DFT results

With DFT-r2SCAN, we obtain for V2TiSrO8 (P-3m1) a cell volume V of 174.9 Å³ and a number of formula units Z of 1. With MACE-MPA-0+D3(BJ) (machine-learned potential), we obtain for KBaHgSb (P42/mmc) a conventional cell volume of 277.3 Å³ and a number of atoms in the cell of 8. With AM05, we obtain for K2SeS (P63mc) a volume of the conventional unit cell (8 atoms) of 261.2 Å³. With DFT-r2SCAN, we obtain for CaTlCsO3 (Cmcm) a unit cell volume of 511.9 Å³ and a number of atoms in the cell of 24. With DFT-r2SCAN, we obtain for BiPdTi4 (C2/m) a unit cell volume of 212.8 Å³ and a number of atoms in the cell of 12. With DFT-r2SCAN, we obtain for YCu5O4 (C2/c) a volume of the unit cell (80 atoms) of 1050 Å³. Calculations on 3C-metallic silver with DFT-PBE yield a cell volume V (4 atoms) of 71.30 Å³ and a volume per atom of 17.82 Å³. With DFT-r2SCAN, we obtain for Mo2ZrSiC4 (P3m1) a volume of the conventional unit cell (Z = 1) of 103.1 Å³.